formula	space group	case	functional	remark	result
La2YScO6	P21/c	hole carriers	HSE06+SOC	-	Seebeck coefficient α for a doping density of 1e+18/cm³ at 900 K 850 uV/K; Seebeck coefficient α for a doping density of 1e+19/cm³ at 900 K 651 uV/K; Seebeck coefficient α for a doping density of 1e+20/cm³ at 900 K 453 uV/K; Seebeck coefficient α for a doping density of 1e+21/cm³ at 900 K 256 uV/K
thenardite-type Cd2SiO4	-	hole carriers	HSE06+SOC	-	Seebeck coefficient α for a doping density of 1e+18/cm³ at 900 K 871 uV/K; Seebeck coefficient α for a doping density of 1e+19/cm³ at 900 K 673 uV/K; Seebeck coefficient α for a doping density of 1e+20/cm³ at 900 K 475 uV/K; Seebeck coefficient α for a doping density of 1e+21/cm³ at 900 K 280 uV/K
BaCuAs	P63/mmc	conduction electrons	HSE06+SOC	-	Seebeck coefficient α for a doping density of 1e+18/cm³ at 900 K 24 uV/K; Seebeck coefficient α for a doping density of 1e+19/cm³ at 900 K -18 uV/K; Seebeck coefficient α for a doping density of 1e+20/cm³ at 900 K -186 uV/K; Seebeck coefficient α for a doping density of 1e+21/cm³ at 900 K -102 uV/K
AgAsSeO6	P312	conduction electrons	r²SCAN+SOC	The undoped crystal's own electrons and holes change the coefficient by 10 μV/K or more up to 10¹⁹ per cm³ at 900 K, and the second set's often at heavier doping and lower temperature too. Those values hang on the gap, and on giving electrons and holes the same relaxation time. r2SCAN usually makes a gap too narrow. HSE06 gives these bands a gap of 1.97 eV	Seebeck coefficient α for a doping density of 1e+18/cm³ at 900 K -268 uV/K; Seebeck coefficient α for a doping density of 1e+19/cm³ at 900 K -300 uV/K; Seebeck coefficient α for a doping density of 1e+20/cm³ at 900 K -144 uV/K
Sr3TeS2	P-3m1	hole carriers	HSE06+SOC	-	Seebeck coefficient α for a doping density of 1e+18/cm³ at 900 K 592 uV/K; Seebeck coefficient α for a doping density of 1e+19/cm³ at 900 K 394 uV/K; Seebeck coefficient α for a doping density of 1e+20/cm³ at 900 K 202 uV/K; Seebeck coefficient α for a doping density of 1e+21/cm³ at 900 K 75 uV/K
Sc3TaO7	C2221	electrons	HSE06+SOC	-	Seebeck coefficient α for a doping density of 1e+18/cm³ at 900 K -782 uV/K; Seebeck coefficient α for a doping density of 1e+19/cm³ at 900 K -584 uV/K; Seebeck coefficient α for a doping density of 1e+20/cm³ at 900 K -387 uV/K; Seebeck coefficient α for a doping density of 1e+21/cm³ at 900 K -195 uV/K
Ca4In2N	I41/amd	conduction electrons	r²SCAN+SOC	The undoped crystal's own electrons and holes change the coefficient by 10 μV/K or more up to 10²¹ per cm³ at 300 K, up to 10²¹ at 600 K and up to 10²¹ at 900 K, and the second set's often at heavier doping and lower temperature too. Those values, of which some even have their sign reversed, hang on the overlap, and on giving electrons and holes the same relaxation time. r2SCAN can close a real gap. HSE06 gives these bands no gap	Seebeck coefficient α for a doping density of 1e+18/cm³ at 900 K 30 uV/K; Seebeck coefficient α for a doping density of 1e+19/cm³ at 900 K 30 uV/K; Seebeck coefficient α for a doping density of 1e+20/cm³ at 900 K 31 uV/K; Seebeck coefficient α for a doping density of 1e+21/cm³ at 900 K 31 uV/K
pyrite-type OsS2	-	conduction electrons	r²SCAN+SOC	The undoped crystal's own electrons and holes change the coefficient by 10 μV/K or more up to 10¹⁹ per cm³ at 300 K, up to 10¹⁹ at 600 K and up to 10²⁰ at 900 K, and the second set's often at heavier doping and lower temperature too. Those values hang on the gap, and on giving electrons and holes the same relaxation time. r2SCAN usually makes a gap too narrow. HSE06 gives these bands a gap of 0.67 eV	Seebeck coefficient α for a doping density of 1e+18/cm³ at 900 K -85 uV/K; Seebeck coefficient α for a doping density of 1e+19/cm³ at 900 K -87 uV/K; Seebeck coefficient α for a doping density of 1e+20/cm³ at 900 K -88 uV/K
TiMo2Se4S2	P3m1	electrons	HSE06+SOC	-	Seebeck coefficient α for a doping density of 1e+18/cm³ at 900 K 30 uV/K; Seebeck coefficient α for a doping density of 1e+19/cm³ at 900 K 27 uV/K; Seebeck coefficient α for a doping density of 1e+20/cm³ at 900 K -7 uV/K; Seebeck coefficient α for a doping density of 1e+21/cm³ at 900 K -117 uV/K
α-P3N5	C2/c	hole carriers	r²SCAN+SOC	-	Seebeck coefficient α for a doping density of 1e+18/cm³ at 900 K 672 uV/K; Seebeck coefficient α for a doping density of 1e+19/cm³ at 900 K 475 uV/K; Seebeck coefficient α for a doping density of 1e+20/cm³ at 900 K 283 uV/K
SrLaTa2O3N3	P1	hole carriers	r²SCAN+SOC	-	Seebeck coefficient α for a doping density of 1e+18/cm³ at 900 K 733 uV/K; Seebeck coefficient α for a doping density of 1e+19/cm³ at 900 K 543 uV/K; Seebeck coefficient α for a doping density of 1e+20/cm³ at 900 K 345 uV/K; Seebeck coefficient α for a doping density of 1e+21/cm³ at 900 K 146 uV/K
NbSbF10	P-1	hole carriers	HSE06+SOC	The holes are so heavy that they may hop rather than move in bands, which the calculation assumes	Seebeck coefficient α for a doping density of 1e+18/cm³ at 900 K 889 uV/K; Seebeck coefficient α for a doping density of 1e+19/cm³ at 900 K 691 uV/K; Seebeck coefficient α for a doping density of 1e+20/cm³ at 900 K 492 uV/K; Seebeck coefficient α for a doping density of 1e+21/cm³ at 900 K 296 uV/K
wurtzite-derived Mg2SbN3	Cmc21	electrons	r²SCAN+SOC	-	Seebeck coefficient α for a doping density of 1e+18/cm³ at 900 K -456 uV/K; Seebeck coefficient α for a doping density of 1e+19/cm³ at 900 K -263 uV/K; Seebeck coefficient α for a doping density of 1e+20/cm³ at 900 K -103 uV/K
NbO2	P21/c	electrons	HSE06+SOC	-	Seebeck coefficient α for a doping density of 1e+18/cm³ at 900 K -455 uV/K; Seebeck coefficient α for a doping density of 1e+19/cm³ at 900 K -531 uV/K; Seebeck coefficient α for a doping density of 1e+20/cm³ at 900 K -355 uV/K; Seebeck coefficient α for a doping density of 1e+21/cm³ at 900 K -156 uV/K
Zr(HPO3)2	P-3	electrons	r²SCAN+SOC	-	Seebeck coefficient α for a doping density of 1e+18/cm³ at 900 K -758 uV/K; Seebeck coefficient α for a doping density of 1e+19/cm³ at 900 K -560 uV/K; Seebeck coefficient α for a doping density of 1e+20/cm³ at 900 K -365 uV/K; Seebeck coefficient α for a doping density of 1e+21/cm³ at 900 K -197 uV/K
SrTi(PO4)2	C2/c	hole carriers	HSE06+SOC	-	Seebeck coefficient α for a doping density of 1e+18/cm³ at 900 K 842 uV/K; Seebeck coefficient α for a doping density of 1e+19/cm³ at 900 K 643 uV/K; Seebeck coefficient α for a doping density of 1e+20/cm³ at 900 K 445 uV/K; Seebeck coefficient α for a doping density of 1e+21/cm³ at 900 K 246 uV/K
Na2MgSi5O12 pyroxene	-	hole carriers	r²SCAN+SOC	The holes are so heavy that they may hop rather than move in bands, which the calculation assumes	Seebeck coefficient α for a doping density of 1e+18/cm³ at 900 K 861 uV/K; Seebeck coefficient α for a doping density of 1e+19/cm³ at 900 K 663 uV/K; Seebeck coefficient α for a doping density of 1e+20/cm³ at 900 K 465 uV/K; Seebeck coefficient α for a doping density of 1e+21/cm³ at 900 K 266 uV/K
Rb3Au3Sb2	R-3m	conduction electrons	HSE06+SOC	-	Seebeck coefficient α for a doping density of 1e+18/cm³ at 900 K -581 uV/K; Seebeck coefficient α for a doping density of 1e+19/cm³ at 900 K -387 uV/K; Seebeck coefficient α for a doping density of 1e+20/cm³ at 900 K -219 uV/K; Seebeck coefficient α for a doping density of 1e+21/cm³ at 900 K -93 uV/K
SrZn2As2	P-3m1	conduction electrons	r²SCAN+SOC	The undoped crystal's own electrons and holes change the coefficient by 10 μV/K or more up to 10¹⁸ per cm³ at 900 K, and the second set's often at heavier doping and lower temperature too. Those values hang on the gap, and on giving electrons and holes the same relaxation time. r2SCAN usually makes a gap too narrow. HSE06 gives these bands a gap of 1.05 eV	Seebeck coefficient α for a doping density of 1e+18/cm³ at 900 K -367 uV/K; Seebeck coefficient α for a doping density of 1e+19/cm³ at 900 K -329 uV/K; Seebeck coefficient α for a doping density of 1e+20/cm³ at 900 K -161 uV/K; Seebeck coefficient α for a doping density of 1e+21/cm³ at 900 K -86 uV/K
CaV2O6	C2/m	conduction electrons	HSE06+SOC	-	Seebeck coefficient α for a doping density of 1e+18/cm³ at 900 K -862 uV/K; Seebeck coefficient α for a doping density of 1e+19/cm³ at 900 K -664 uV/K; Seebeck coefficient α for a doping density of 1e+20/cm³ at 900 K -465 uV/K; Seebeck coefficient α for a doping density of 1e+21/cm³ at 900 K -266 uV/K
C7H6CuIN4	C2	holes	HSE06+SOC	The holes are so heavy that they may hop rather than move in bands, which the calculation assumes	Seebeck coefficient α for a doping density of 1e+18/cm³ at 900 K 767 uV/K; Seebeck coefficient α for a doping density of 1e+19/cm³ at 900 K 568 uV/K; Seebeck coefficient α for a doping density of 1e+20/cm³ at 900 K 370 uV/K; Seebeck coefficient α for a doping density of 1e+21/cm³ at 900 K 172 uV/K
Ga3AlO6	R-3	hole carriers	r²SCAN+SOC	-	Seebeck coefficient α for a doping density of 1e+18/cm³ at 900 K 866 uV/K; Seebeck coefficient α for a doping density of 1e+19/cm³ at 900 K 667 uV/K; Seebeck coefficient α for a doping density of 1e+20/cm³ at 900 K 469 uV/K; Seebeck coefficient α for a doping density of 1e+21/cm³ at 900 K 273 uV/K
Ba2Ca2BiSbS	I4mm	conduction electrons	HSE06+SOC	-	Seebeck coefficient α for a doping density of 1e+18/cm³ at 900 K -184 uV/K; Seebeck coefficient α for a doping density of 1e+19/cm³ at 900 K -293 uV/K; Seebeck coefficient α for a doping density of 1e+20/cm³ at 900 K -138 uV/K
HgCd3S4	P-43m	conduction electrons	r²SCAN+SOC	-	Seebeck coefficient α for a doping density of 1e+18/cm³ at 900 K -381 uV/K; Seebeck coefficient α for a doping density of 1e+19/cm³ at 900 K -197 uV/K; Seebeck coefficient α for a doping density of 1e+20/cm³ at 900 K -72 uV/K
GaGeAsSe	P3m1	conduction electrons	r²SCAN+SOC	The undoped crystal's own electrons and holes change the coefficient by 10 μV/K or more up to 10¹⁸ per cm³ at 900 K, and the second set's often at heavier doping and lower temperature too. Those values hang on the gap, and on giving electrons and holes the same relaxation time. r2SCAN usually makes a gap too narrow. HSE06 gives these bands a gap of 1.10 eV	Seebeck coefficient α for a doping density of 1e+18/cm³ at 900 K -400 uV/K; Seebeck coefficient α for a doping density of 1e+19/cm³ at 900 K -465 uV/K; Seebeck coefficient α for a doping density of 1e+20/cm³ at 900 K -280 uV/K; Seebeck coefficient α for a doping density of 1e+21/cm³ at 900 K -120 uV/K
CaAlB3O7	Cmme	conduction electrons	r²SCAN+SOC	-	Seebeck coefficient α for a doping density of 1e+18/cm³ at 900 K -653 uV/K; Seebeck coefficient α for a doping density of 1e+19/cm³ at 900 K -456 uV/K; Seebeck coefficient α for a doping density of 1e+20/cm³ at 900 K -265 uV/K; Seebeck coefficient α for a doping density of 1e+21/cm³ at 900 K -114 uV/K
CsSrF3	Pm-3m	hole carriers	r²SCAN+SOC	-	Seebeck coefficient α for a doping density of 1e+18/cm³ at 900 K 925 uV/K; Seebeck coefficient α for a doping density of 1e+19/cm³ at 900 K 727 uV/K; Seebeck coefficient α for a doping density of 1e+20/cm³ at 900 K 529 uV/K; Seebeck coefficient α for a doping density of 1e+21/cm³ at 900 K 330 uV/K
Hg2GeSiP4	I-4	electrons	HSE06+SOC	-	Seebeck coefficient α for a doping density of 1e+18/cm³ at 900 K -514 uV/K; Seebeck coefficient α for a doping density of 1e+19/cm³ at 900 K -326 uV/K; Seebeck coefficient α for a doping density of 1e+20/cm³ at 900 K -172 uV/K
2H-WTe2	-	conduction electrons	r²SCAN+SOC	The undoped crystal's own electrons and holes change the coefficient by 10 μV/K or more up to 10¹⁹ per cm³ at 900 K, and the second set's often at heavier doping and lower temperature too. Those values hang on the gap, and on giving electrons and holes the same relaxation time. r2SCAN usually makes a gap too narrow. HSE06 gives these bands a gap of 0.98 eV	Seebeck coefficient α for a doping density of 1e+18/cm³ at 900 K -261 uV/K; Seebeck coefficient α for a doping density of 1e+19/cm³ at 900 K -501 uV/K; Seebeck coefficient α for a doping density of 1e+20/cm³ at 900 K -334 uV/K; Seebeck coefficient α for a doping density of 1e+21/cm³ at 900 K -145 uV/K
Li2SiO3	Cmc21	conduction electrons	HSE06+SOC	-	Seebeck coefficient α for a doping density of 1e+18/cm³ at 900 K -562 uV/K; Seebeck coefficient α for a doping density of 1e+19/cm³ at 900 K -365 uV/K; Seebeck coefficient α for a doping density of 1e+20/cm³ at 900 K -179 uV/K
BaHf(BO3)2	R-3c	conduction electrons	HSE06+SOC	-	Seebeck coefficient α for a doping density of 1e+18/cm³ at 900 K -670 uV/K; Seebeck coefficient α for a doping density of 1e+19/cm³ at 900 K -472 uV/K; Seebeck coefficient α for a doping density of 1e+20/cm³ at 900 K -278 uV/K; Seebeck coefficient α for a doping density of 1e+21/cm³ at 900 K -114 uV/K
YScW2N6	C2/c	hole carriers	HSE06+SOC	-	Seebeck coefficient α for a doping density of 1e+18/cm³ at 900 K 717 uV/K; Seebeck coefficient α for a doping density of 1e+19/cm³ at 900 K 519 uV/K; Seebeck coefficient α for a doping density of 1e+20/cm³ at 900 K 324 uV/K; Seebeck coefficient α for a doping density of 1e+21/cm³ at 900 K 149 uV/K